Task: estimate the HSE06+D3 result for Zn2SbI in I-42d, tetragonal.
Answer: unit cell volume (Z = 4) 475.0 Å³ and volume per atom 29.69 Å³